Simulation summary

r2SCAN+rVV10 predicts that monoclinic cesium silver chloride (CsAgCl$_{4}$) [C2/c] has a cell volume per atom of 29.2 Å³/atom.
r2SCAN+rVV10 gives rhombohedral lead zirconium oxide (PbZrO$_{3}$) [R-3] (calculated at 600 K) a median free path ℓ of the phonons that carry heat of 18 nm, a median group velocity of heat-carrying phonons of 2.1 km/s and a median lifetime of heat-carrying phonons of 7.5 ps.
DFT (r2SCAN) gives Zr6CoPd2 [P-62m] (remark: metallic, and in good metals electrons carry most of the heat) a K/μ of 4.05, a speed of sound (longitudinal) of 4.57 km/s, a S-wave velocity V$_{S}$ of 1.97 km/s, a mean sound speed of 2.22 km/s, a θ$_{D}$ of 245 K and a lower limit of lattice thermal conductivity of 0.65 W/mK.
SCAN+rVV10 predicts that monoclinic CFSr [C2/m] has a conduction-band effective mass of 0.86 m₀.
hybrid DFT (HSE06) predicts that monoclinic praseodymium holmium sulfide (PrHo$_{3}$S$_{6}$) [P2$_{1}$/m] (remark: 4f levels left out) has a theoretical smallest direct band-gap energy E$_{g}$,dir of 1.79 eV.
hybrid DFT (HSE06) gives tetragonal calcium nickel ruthenium arsenide (Ca$_{2}$Ni$_{3}$RuAs$_{4}$) [P-4m2] a largest unsigned sphere-projected magnetic moment among nickel sites of 0.61 μ_B and a largest unsigned sphere-projected magnetic moment among ruthenium sites of 0.26 μ_B.
r2SCAN+rVV10 predicts that triclinic AuPSe$_{4}$ [P-1] has an average Bader charge of Au of 0.19 e, an average Bader charge of P of 0.53 e and an average Bader charge of Se of -0.18 e.
r2SCAN+rVV10 predicts that monoclinic AsIrLa$_{4}$Se$_{2}$ [P2/m] has an electronic DOS at the Fermi energy of 0.77 per eV per atom.
r2SCAN+rVV10 predicts that orthorhombic barium antimonide (BaSb) [Pbca] has a Sb–Sb nearest-neighbor distance of 2.88 angstrom and a closest Ba–Sb contact distance of 3.47 angstrom.
DFT (r2SCAN) predicts that the (1 1 1) facet of monoclinic zinc molybdenum oxide (ZnMoO$_{4}$) [P2/c] (O termination above O) has a scalar surface stress ½ Tr f (positive if tensile) of 1.2 N/m.
PET-OMAD-S (machine-learned potential) predicts that trigonal STe$_{2}$Zn$_{3}$ [P3m1] has a formation enthalpy of -0.48 eV/atom.
DFT (r2SCAN) gives the 119Sn Mössbauer resonance in orthorhombic La-Ni-Sn compound La$_{4}$NiSn$_{3}$ [Pmm2] an average isomer shift relative to CaSnO$_{3}$ or SnO$_{2}$ of 1.92 mm/s.
DFT (r2SCAN) predicts that orthorhombic Sr-Ca-Pt compound Sr$_{2}$CaPt [Pnma] has a per-atom electron population of the occupied Pt(5d) states of 9.6 and an occupied Pt 5d band center relative to the Fermi level of -2.91 eV.
r2SCAN+U gives orthorhombic CaMnO$_{3}$ a cell volume per atom of 10.3 Å³/atom.
DFT (r2SCAN) predicts that Ca3Pd2Ag4 [C2/m] has a PDOS(E$_{F}$) of calcium 3d orbitals per eV per atom of Ca of 0.33, a PDOS(E$_{F}$) of palladium 4d orbitals per eV per atom of Pd of 0.14 and a PDOS(E$_{F}$) of silver 4d orbitals per eV per atom of Ag of 0.033.
DFT (PBEsol) predicts that Y4SiSe3 [R-3m] has a magnetic moment per atom of 0.00 Bohr magnetons per atom.